DFT results

LiC₅ [Cmmm, #65] by r2SCAN -> unit cell volume 199.0 Å³, number of atoms in the cell 24
SrHfS3 [Pm-3m] by LAK -> unit cell volume 123.8 Å³, number of formula units Z 1
SrGaSiH [P3m1] by PBE -> unit cell volume 76.88 Å³, number of atoms in the cell 4
SnGe [P6₃/mmc, #194] by r2SCAN -> unit cell volume 230.3 Å³, number of formula units Z 4, volume per atom 28.79 Å³
Au₃Ca₈ [R-3m, #166] by r2SCAN -> unit cell volume (hexagonal axes, 33 atoms) 1187 Å³
Pd₁₃Eu₂Ba₅ [P-3m1, #164] by PBE+U -> unit cell volume 450.6 Å³, number of formula units Z 1
Al₂BeSiN₄ [I-42m, #121] by r2SCAN -> unit cell volume 150.5 Å³, number of atoms in the cell 16
In₂Se₃ [P-3m1, #164] by HSE06+D3 -> unit cell volume (Z = 1) 123.4 Å³
Si2N2O [Cmc21] by PBE -> unit cell volume 243.5 Å³, number of atoms in the cell 20, volume per atom 12.17 Å³
GaZnAgS₃ [Cm, #8] by r2SCAN -> unit cell volume (Z = 2) 250.7 Å³
PdTiZr [P4/mmm, #123] by SevenNet-l3i5 (machine-learned potential) -> unit cell volume (Z = 2) 109.4 Å³, volume per atom 18.24 Å³
cinnabar (HgS) [P3₂21, #154] by r2SCAN+D3(BJ) -> unit cell volume 144.7 Å³, number of formula units Z 3
hexagonal perovskite NiBaO₃ by PET-OMAD-S (machine-learned potential) -> unit cell volume (10 atoms) 129.9 Å³
Bi2Ga4O9 [Pbam] by r2SCAN -> unit cell volume (30 atoms) 390.9 Å³
Na2TaNbO6 [R-3] by PBEsol -> unit cell volume (hexagonal axes) 357.6 Å³, number of atoms in the cell 30
Au₆SeS₃ [Cm, #8] by r2SCAN+D4 -> unit cell volume 461.0 Å³, number of formula units Z 2
Pb₈AuLiRh₂ [P422, #89] by PBEsol -> unit cell volume 272.3 Å³, number of atoms in the cell 12
TaAl5 [P6322] by PET-MAD-S 1.6 (machine-learned potential) -> unit cell volume 191.0 Å³, number of atoms in the cell 12
Na3CuNb4O12 [R-3] by r2SCAN -> unit cell volume (hexagonal axes, Z = 6) 1492 Å³
Mg2ZnSe2Te [Cmc21] by HSE06 -> unit cell volume 655.7 Å³, number of atoms in the cell 24, volume per atom 27.32 Å³
Zn₄Cu₄Y₃ [Immm, #71] by r2SCAN -> unit cell volume (22 atoms) 389.0 Å³
Be₃Co₄Ti [P4/mmm, #123] by r2SCAN -> unit cell volume (8 atoms) 76.64 Å³
RhNb [P4/mmm, #123] by SCAN -> unit cell volume (Z = 1) 30.90 Å³, volume per atom 15.45 Å³
SnTiO2Te [Pmm2] by LDA -> unit cell volume 95.38 Å³, number of atoms in the cell 5, volume per atom 19.08 Å³